First-principles data

Compound  Space group  Theory  Remark  Result
triclinic Zn16Si8O31S  P1, No. 1  r2SCANh  -  unit-cell volume (Z = 1) 642.3 Å³
tetragonal PdCo8  I4/mmm, No. 139  vdW-DF2  -  unit-cell volume (Z = 2) 220.9 Å³; volume per atom 12.27 Å³
tetragonal ZrWO4  I41/amd, No. 141  r2SCAN+rVV10  -  unit-cell volume 248.1 Å³; number of atoms in the cell 24
orthorhombic LuTaO4  Pnc2, No. 30  DFT (PBEsol)  doubtful  unit-cell volume 148.0 Å³; number of atoms in the cell 12
EuZn2P2  P-3m1  PBE0  -  unit-cell volume 101.2 Å³; number of formula units Z 1
tetragonal KMg2Zn2As3  P-4m2, No. 115  r2SCAN meta-GGA  -  unit-cell volume (8 atoms) 187.0 Å³
monoclinic Li2Ge2Se3  C2/m, No. 12  PET-MAD-S 1.6 (machine-learned potential)  -  unit-cell volume 328.6 Å³; number of atoms in the cell 14; volume per atom 23.47 Å³
cubic ordered Mg0.75Cd0.25S  P-43m, No. 215  PET-MAD-S 1.6 (machine-learned potential)  -  unit-cell volume (8 atoms) 186.5 Å³
rhombohedral CoPd2Ni  R3m, No. 160  EAM (force field)  -  unit-cell volume (hexagonal axes) 316.4 Å³; number of formula units Z 6; volume per atom 13.18 Å³
SnTa2O6  C2/c  HISS+SOC  -  unit-cell volume 460.6 Å³; number of formula units Z 4; volume per atom 12.79 Å³
monoclinic LiGaSi2N4  Pm, No. 6  r2SCAN meta-GGA  -  unit-cell volume 79.12 Å³; number of atoms in the cell 8; volume per atom 9.890 Å³
tetragonal Ca4GeSb  P4/mmm, No. 123  r2SCAN meta-GGA  -  unit-cell volume (Z = 1) 192.4 Å³